Simulation summary

SevenNet-0 (machine-learned potential) gives Fe2NiTe3 [R-3c] a volume of 18 Å³/atom. DFT (r2SCAN) gives Pd5Au2Ga [I4/mmm] a unscreened plasma energy of free electrons of 4.04 eV, a least unscreened plasma energy over polarisations of 3.56 eV, a plasmonic quality −ε1/ε2 at 633 nm of 0.60, a sunlight absorbed by an opaque piece of 32 %, a daylight through a 10 nm film of 24 % and a width of hyperbolic range of 0.00 eV. MACE-MPA-0 (machine-learned potential) gives Sr3Ti2SnO9 [P-3m1] an elastic constant C44 of 98.10 GPa, a Poisson's ratio (Hill average) of 0.252, a longitudinal speed of sound in a polycrystal of 7.314 km/s, a transverse speed of sound in a polycrystal of 4.212 km/s and an elastic Debye temperature of 596.3 K. DFT (r2SCAN) predicts that Ta5Mn24 [I-43m] has an electrons per atom (filled shells, Ta 5d) of 4.3, a band centre from the Fermi level (filled shells, Ta 5d) of -2.20 eV, an electrons per atom (filled shells, Mn 3d) of 5.7 and a band centre from the Fermi level (filled shells, Mn 3d) of -2.92 eV. DFT (r2SCAN) gives HoWO4Br [P-1] a volume of 18 Å³/atom. DFT (r2SCAN) predicts that Ta2Se [P4/nmm] has a resistivity at 300 K (a) of 110 μΩ cm and a resistivity at 300 K (c) of 360 μΩ cm. r2SCAN + spin-orbit coupling predicts that BaSnF6 [R-3m] has a valence spin splitting of 0.00 meV, a valence spin splitting coefficient α of 0.00 eV Å, a conduction spin splitting of 0.00 meV and a conduction spin splitting coefficient α of 0.00 eV Å. r2SCAN+rVV10 gives W2MoSe4S2 [P3m1] (remark: has imaginary modes) a most imaginary phonon frequency of -9 cm-1, a highest phonon frequency of 426 cm-1 and a highest longitudinal phonon frequency at gamma of 426 cm-1.